{"compound": "Sr2CeSnO6", "space_group": "#14", "method": "DFT (r2SCAN)", "shortest Sn–O distance [Å]": 2.08, "shortest Ce–O distance [Å]": 2.23, "shortest Sr–O distance [Å]": 2.53}
{"compound": "Rb2CdSnTe4", "space_group": "#121", "method": "r2SCAN+rVV10", "shortest Sn–Te distance [Å]": 2.78, "shortest Cd–Te distance [Å]": 2.88, "smallest rubidium–rubidium separation d_min [Å]": 3.70}
{"compound": "Ba2SbTe5", "space_group": "#107", "method": "r2SCAN+rVV10", "shortest Sb–Te distance [Å]": 2.96, "shortest Ba–Te distance [Å]": 3.65}
{"compound": "Zr3Pt3In2Al", "space_group": "#38", "method": "DFT (r2SCAN)", "shortest Pt–Al distance [Å]": 2.52, "shortest Pt–In distance [Å]": 2.75, "shortest Zr–Pt distance [Å]": 2.78}
{"compound": "Ag5Cl8", "space_group": "#12", "method": "r2SCAN+rVV10", "shortest Ag–Cl distance [Å]": 2.49}
{"compound": "Heusler TmAu2In", "space_group": "Fm-3m", "method": "DFT (r2SCAN)", "shortest Au–In distance [Å]": 2.98, "shortest Tm–Au distance [Å]": 2.98}
{"compound": "Ca2IrZn2", "space_group": "#71", "method": "DFT (r2SCAN)", "shortest Ir–Zn distance [Å]": 2.54, "shortest Ca–Zn distance [Å]": 3.11}